Simulation summary

Pb3Ge2Te5 (R-3m) by PBEsol -> cell volume (hexagonal axes, 30 atoms) 905.5 Å³
tetragonal Li$_{2}$YbGeTe$_{4}$ (I-42m) by r²SCAN+rVV10 -> cell volume 453.3 Å³, number of atoms in the cell 16